Simulation summary

formula  symmetry  method  volume of the conventional unit cell [Å³]  number of atoms in the cell
Cu3ZnO4  Pm-3m  GGA-PBE  77.86  8
HfSnTe2Se2  C2  r2SCAN meta-GGA  441.7  12